Task: estimate the r²SCAN result for the (310) surface of Sc2AlSi2 (P4/mbm).
Answer: surface energy 1.34 J/m²

Task: estimate the r²SCAN result for CaMg2La (Immm).
Answer: density of states within about 0.4 eV of the Fermi level 0.830 states/eV per atom

Q: What does r²SCAN give for Y2NiCuC (P4/mmm)?
A: The formation energy is -0.33 eV per atom.

Task: estimate the r²SCAN result for LiSrRhF6 (P312).
Answer: formation energy -2.94 eV per atom

Q: What does r2SCAN+rVV10 give for the PtSi(011)/SnO2(101) interface (remark: this method failed a lab check: work of separation)?
A: The work of separation is 2.09 J/m².

Task: estimate the r2SCAN+rVV10 result for Ba6Bi2PN (P21/c).
Answer: hydrostatic bulk modulus 33.3 GPa

Task: estimate the a dielectric-dependent hybrid with spin–orbit coupling result for the interface of PbHfO3 with Pb0.5Sr0.5SnO3, coherently strained to (001)-oriented PbHfO3.
Answer: hole barrier from the first layer into the second 0.365 eV, calculated first layer's gap 3.484 eV and calculated second layer's gap 3.161 eV

Task: estimate the r²SCAN result for MoCr3Al2C2 (P3m1).
Answer: density of states within about 0.2 eV of the Fermi level 0.678 states/eV per atom, shear modulus (Hill average) 143.0 GPa, Young's modulus (Hill average) 348.1 GPa, elastic constant C11 391.2 GPa, elastic constant C12 96.74 GPa and elastic constant C13 122.9 GPa

Task: estimate the r²SCAN result for Sr2Cu4ZnGe3 (P-4m2).
Answer: colour CIELAB (L*) 81, colour CIELAB (a*) -1, colour CIELAB (b*) 12 and colour CIELAB (C*) 12

Q: What does r2SCAN+U give for RaPu(PO4)2 (C2/c)?
A: The mean Bader charge (Ra) is 1.76 e, the mean Bader charge (Pu) is 2.65 e, the mean Bader charge (P) is 3.87 e and the mean Bader charge (O) is -1.52 e.

Task: estimate the r²SCAN result for Mg31Zn8RuO40 (P4/mmm).
Answer: calculated band gap 1.58 eV

Task: estimate the r2SCAN with HSE06's shift result for a-Al–Ti–Si–O (25.6 at.% Al, 8.3 at.% Ti, 3.8 at.% Si and 62.4 at.% O) (remark: a learned potential made the glass).
Answer: calculated Tauc gap 4.245 eV and refractive index at 633 nm 1.835

Task: estimate the PET-OMat-S (machine-learned potential) result for Ca6SnSiO2 (P4/mmm) (P4/mmm order with 67% unlike pairs).
Answer: volume 21.9 Å³ per atom

Q: What does r2SCAN+rVV10 give for Y4SnTeSe2 (P2/m)?
A: The elastic constant (C11) is 125 GPa, the elastic constant (C12) is 38.7 GPa, the elastic constant (C13) is 51.4 GPa, the elastic constant (C22) is 122 GPa, the elastic constant (C23) is 52.0 GPa and the elastic constant (C33) is 107 GPa.

Q: What does HSE06 with spin–orbit coupling give for electrons in WGe2 (I4/mmm)?
A: The Seebeck coefficient at 600 K (doping 1e+18 per cm³) is -13 μV/K, the Seebeck coefficient at 600 K (doping 1e+19 per cm³) is -13 μV/K, the Seebeck coefficient at 600 K (doping 1e+20 per cm³) is -16 μV/K and the Seebeck coefficient at 600 K (doping 1e+21 per cm³) is -34 μV/K.

Q: What does r²SCAN give for PrOs2B2 (Fddd) (remark: 4f levels left out)?
A: The calculated band gap is 0.00 eV.

Task: estimate the vdW-DF2 result for PbSi4O9 (C2).
Answer: volume 11.9 Å³ per atom

Q: What does r²SCAN give for Li2ReO3 (R-3c)?
A: The shear modulus is 111 GPa, the Young's modulus is 275 GPa, the Poisson ratio is 0.23, the density is 7.83 g/cm³, the hydrostatic bulk modulus is 172 GPa and the universal anisotropy index is 0.39.

Q: What does r2SCAN+rVV10 give for Cs2Mn3S4 (Ibam) (at 300 K)?
A: The frequency below which heat is carried in 100 nm grains (50%) is 47 cm-1 and the frequency below which heat is carried in 100 nm grains (90%) is 145 cm-1.

Q: What does CHGNet 0.3.0 (machine-learned potential) give for YGe3 (Cmcm) (+2% uniaxial strain along [010], other dimensions held)?
A: The lowest optical phonon at the zone centre (negative if imaginary) is -43.61 cm⁻¹.

Task: estimate the r²SCAN result for a Cu interstitial defect adjacent to Hf-site Si in m-hafnia.
Answer: transition level above valence band (+3/+2) 0.37 eV, transition level above valence band (+2/+1) 1.76 eV, transition level above valence band (+1/0) 3.29 eV and transition level above valence band (0/-1) 3.75 eV

Q: What does r²SCAN give for Sc3Ru2Pt (P-3m1)?
A: The bulk modulus is 157 GPa.

Task: estimate the r²SCAN result for NiPt6Cu5 (P2/m).
Answer: electrons per atom (filled shells, Ni 3d) 8.6, band centre from the Fermi level (filled shells, Ni 3d) -2.25 eV, electrons per atom (filled shells, Pt 5d) 9.1, band centre from the Fermi level (filled shells, Pt 5d) -3.14 eV, electrons per atom (filled shells, Cu 3d) 9.7 and band centre from the Fermi level (filled shells, Cu 3d) -2.39 eV

Q: What does r²SCAN give for barium fluorosilicate (Fm-3m)?
A: The static dielectric constant is 4.4.

Q: What does r²SCAN give for a neutral Ru monovacancy in Ba3CaRu2O9 (P-3m1) (Ru-rich)?
A: The formation energy is 7.33 eV.

Task: estimate the r2SCAN+rVV10 shifted to the HSE06 gap result for C10H10F6N2PPd (P-1).
Answer: refractive index at 589 nm (at 18° from c) 1.69, refractive index at 589 nm (at 41° from a) 1.92 and refractive index at 589 nm (at 25° from b) 2.22

Q: What does r²SCAN give for YSbS (I4/mmm)?
A: The formation energy is -1.59 eV per atom.

Q: What does r2SCAN+U give for Rb3PbNi2F9 (P-3m1)?
A: The Neel temperature is 59 K, the mean field temperature is 106 K, the Curie Weiss temperature is -106 K, the magnon bandwidth is 27 meV, the fastest magnon speed is 10 km/s and the slowest magnon speed is 7.3 km/s.

Task: estimate the r²SCAN result for ordered Mg0.125Zn0.875Se (F-43m).
Answer: electrons per atom (filled shells, Zn 3d) 10, band centre from the valence band top (filled shells, Zn 3d) -6.29 eV, electrons per atom (filled shells, Se 4p) 5.2 and band centre from the valence band top (filled shells, Se 4p) -2.31 eV

Q: What does r2SCAN+rVV10 give for CsNaPuCl6 (P-31c)?
A: The shear modulus is 3.5 GPa, the Young's modulus is 9.7 GPa, the Poisson ratio is 0.37, the density is 3.18 g/cm³, the hydrostatic bulk modulus is 11.2 GPa and the universal anisotropy index is 5.5.

Task: estimate the r²SCAN result for Ca8PtN4 (F-43m).
Answer: calculated band gap 0.65 eV

Task: estimate the N12 result for Sr2Sb2O5 (C2/m).
Answer: bulk modulus 41 GPa